DFT results

Task: estimate the DFT-LDA result for Mn5In2Al (I4/mmm) (remark: another spin order may be lower).
Answer: magnetic moment 9.11 μB/formula unit